Calculated properties

Hf2MgO5 in Cmcm, No. 63, native magnesium interstitial (Mg_i); r2SCAN with HSE06 band edges (remark: further charges may be stable); transition level above valence band (+2/0) 5.39 eV; transition level below conduction band (+2/0) 1.06 eV
Au2P2S6 in C2/m, No. 12; r2SCAN+rVV10; absorption of a small sphere in water (400 to 700 nm) 8.2 μm²/μm³; absorption of a small sphere in water (700 to 1350 nm) 8.7 μm²/μm³
InCo2Sc2 in Immm, No. 71; DFT (r2SCAN); states at the Fermi level 0.64 per eV per atom
corundum-type dititanium trioxide, (0001) surface, Ti-terminated, with 3 O beneath; DFT (r2SCAN); surface energy 1.84 J/m2
Ga4NiY in Cmcm, No. 63; DFT (r2SCAN); width of hyperbolic range 0.00 eV; mean interband ε2 from 800 to 2500 nm 44
C16H16N2O5S in P21, No. 4; r2SCAN+rVV10; electrons per atom (filled shells, C 2p) 2.8; band centre from the valence band top (filled shells, C 2p) -4.47 eV; electrons per atom (filled shells, H 1s) 0.7; band centre from the valence band top (filled shells, H 1s) -5.23 eV; electrons per atom (filled shells, O 2p) 4.6; band centre from the valence band top (filled shells, O 2p) -3.41 eV
AuAt in C2/m, No. 12; r2SCAN+rVV10; hole density of states mass 0.79 m_e; effective density of valence states at 300 K 1.8e+19 per cm³; distance to the next valence band 1.16 eV
InZr4C2S in P-6m2, No. 187; DFT (r2SCAN); states at the Fermi level 0.21 per eV per atom
Ti3ZrN2 in Imma, No. 74; DFT (r2SCAN); longest distance from Zr to its first shell of neighbours 2.237 Å
As2TeSe2 in R3m, No. 160, conduction-band electrons; r2SCAN + SOC (remark: The undoped crystal's own electrons and holes change the coefficient by 10 μV/K or more up to 10¹⁸ per cm³ at 600 K and up to 10¹⁹ at 900 K, and the second set's often at heavier doping and lower temperature too. Those values hang on the gap, and on giving electrons and holes the same relaxation time. r2SCAN usually makes a gap too narrow. HSE06 gives these bands a gap of 0.69 eV); Seebeck coefficient at 900 K (doping 1e+18 per cm³) -115 μV/K; Seebeck coefficient at 900 K (doping 1e+19 per cm³) -300 μV/K; Seebeck coefficient at 900 K (doping 1e+20 per cm³) -241 μV/K; Seebeck coefficient at 900 K (doping 1e+21 per cm³) -122 μV/K
ZrZnN2 in Pna21, No. 33; r2SCAN+rVV10; volume 13.4 Å³/atom
RhAlLa2O6 in Fm-3m, No. 225; DFT (r2SCAN); distance to the next valence band 0.00 eV
FeMn2Sr8N8 in C2/m, No. 12; DFT (r2SCAN); site moments (Mn) 1.21 μB; site moments (Fe) -2.50 μB
Mn2SSe2 in R-3m, No. 166, ultrathin sheet, thickness of 2 layers; r2SCAN+rVV10; cleavage energy 0.37 J/m2
Zr2HfMg2 in I4/mmm, No. 139; DFT (r2SCAN); interband ε2 (0.5 eV) 53; interband ε2 (0.75 eV) 44; interband ε2 (1 eV) 52; interband ε2 (1.25 eV) 40; interband ε2 (1.5 eV) 35; interband ε2 (2 eV) 25
In4Pd2Sc in P4/mmm, No. 123, In 3d core level, reference: indium, in space group 139; DFT (r2SCAN); binding energy from the Fermi level 443.77 eV; binding energy shift -0.13 eV; initial state part of the shift -0.17 eV; screening part of the shift 0.04 eV
interface between CdRh and a-SiO2; DFT (r2SCAN) (remark: a learned potential made the glass); effective work function 3.88 eV; work function of the parted electrode 3.84 eV; unrelaxed work of separation 0.320 J/m²
Bi3TeO9B in P63, No. 173, tellurium-on-bismuth antisite defect (Te_Bi), at the allowed chemical potentials that minimize its formation energy; r2SCAN with HSE06 band edges; formation energy with Fermi level at valence band top (charge +1) -1.33 eV; formation energy with Fermi level at valence band top (charge 0) 1.73 eV; formation energy with Fermi level at valence band top (charge -1) 4.47 eV; formation energy with Fermi level at valence band top (charge -2) 7.56 eV; formation energy with Fermi level at valence band top (charge -3) 9.87 eV
PuGeOSe2 in P21/m, No. 11; DFT (r2SCAN); net moment 0.88 μB/atom
monoclinic barium carbonate, for T = 300 K; DFT (r2SCAN); cubic forces at classical thermal displacements percent of harmonic 13
Al8Fe2Eu in Pbam, No. 55; DFT (r2SCAN); elastic constant (C11) 187 GPa; elastic constant (C12) 45.4 GPa; elastic constant (C13) 41.5 GPa; elastic constant (C22) 174 GPa; elastic constant (C23) 53.9 GPa; elastic constant (C33) 179 GPa
P21 Te2O5(001) on R-3c Al2O3(01-12), fit 2; r2SCAN+rVV10 with HSE06 band edges; valence offset (film less substrate) 0.307 eV; conduction offset (film less substrate) -4.55 eV
C2/c BeP2(11-1) on Fm-3m SrTe(100); r2SCAN+rVV10; work of separation 0.73 J/m²; shortest distance across 2.61 Å; interface dipole 1.31 eV
Zn3Hf in Cmcm, No. 63; DFT (r2SCAN); colour CIELAB (L*) 79; colour CIELAB (a*) 0.00; colour CIELAB (b*) 4; colour CIELAB (C*) 4